Calculated properties

* PaOCl<sub>3</sub> [C2/m]: an optimally tuned hybrid with spin-orbit coupling calculated band gap 5.62 eV
* Mn<sub>2</sub>OCl<sub>4</sub> [P-1]: r²SCAN calculated band gap 1.41 eV